{"formula": "Cu₂MoS₄", "sg": "P4̄2m, #111", "case": "phosphorus dopant on a sulfur site (P(S)), in the growth that favours it most", "xc": "r²SCAN+rVV10 with HSE06 band edges", "ΔEf(q = +1) with the Fermi energy at the VBM [eV]": 1.90, "ΔEf(q = 0) with the Fermi energy at the VBM [eV]": 2.13, "ΔEf(q = -1) with the Fermi energy at the VBM [eV]": 3.32}
{"formula": "La₂ScAlS₆", "sg": "P2₁/c, #14", "xc": "r²SCAN", "square root of the per-axis mean-square displacement (MSD) of La at 0 K [Å]": 0.038, "square root of the per-axis mean-square displacement (MSD) of Sc at 0 K [Å]": 0.046, "square root of the per-axis mean-square displacement (MSD) of Al at 0 K [Å]": 0.054, "square root of the per-axis mean-square displacement (MSD) of S at 0 K [Å]": 0.052}
{"formula": "Fr₃Sb", "sg": "Fm3̄m, #225", "xc": "r²SCAN+rVV10", "density of states effective mass for electrons [m_0]": 0.12, "Nc at room temperature [cm⁻³]": 1e+18, "gap to the next-higher conduction band [eV]": 0.68, "hole effective mass [m_0]": 0.89, "hole DOS mass mdh [m_0]": 2.9, "Nv at room temperature [cm⁻³]": 1.2e+20}
{"formula": "T2-V₅SiB₂(001)", "case": "terminated by half a plane of Si, with 2 V beneath", "xc": "r²SCAN", "surface energy γ [J/m^2]": 3.0}
{"formula": "Mn₄Fe₂AlPb", "sg": "I4/mmm, #139", "xc": "HSE06", "remark": "doubtful", "isotropic shear modulus μ (Hill approximation) [GPa]": 48.88, "aggregate Young's modulus Y (VRH) [GPa]": 120.0, "max. Γ phonon freq. (computed cell) [cm⁻¹]": 263.2, "VRH Poisson's ratio": 0.228, "longitudinal sound velocity vl (polycrystalline) [km s⁻¹]": 4.443, "transverse sound velocity vt of the polycrystalline aggregate [km s⁻¹]": 2.638}
{"formula": "Mg₂TiRh₅B₂", "sg": "P4/mbm, #127", "xc": "r²SCAN", "CIELAB lightness": 75, "CIELAB a* (+ red, − green)": -2, "CIE 1976 b* coordinate": -3, "chroma in the CIE L*a*b* colour space": 4}
{"formula": "TlAlSe₂", "sg": "I4/mcm, #140", "xc": "r²SCAN+rVV10", "ΔE(VB1–VB2) [eV]": 0.45}
{"formula": "BeGeAs₂", "sg": "I4̄2d, #122", "xc": "HSE06", "computed smallest direct band-gap energy Eg,dir [eV]": 1.69, "ρ_calc [g/cm3]": 4.87, "decomposition energy ΔEd (compound minus competing phases) [meV atom⁻¹]": -63}
{"formula": "Pb₃Se₂Cl₂", "sg": "C2/m, #12", "xc": "r²SCAN shifted to the HSE06 gap+SOC", "refractive index at 589 nm at 20° to the c axis": 3.09, "n (λ = 589 nm, E at 16° to a)": 4.22, "refractive index nb at 589 nm": 4.42}
{"formula": "AgF", "sg": "P63/mcm", "xc": "r²SCAN", "me* in the ab plane [m_0]": 0.75, "electron effective mass along c [m_0]": 1.2}
{"formula": "Zr4SeS", "sg": "P4mm", "xc": "r²SCAN", "ρ_calc [g/cm3]": 6.33, "decomposition energy ΔEd (compound minus competing phases) [meV atom⁻¹]": 87, "E_coh per atom [eV atom⁻¹]": 5.77, "DOS(EF) [per eV per atom]": 0.47}
{"formula": "W₂NiB₂(011)", "sg": "Immm, #71", "case": "Ni-terminated, with WB beneath", "xc": "r²SCAN", "E_vac − EF [eV]": 4.7}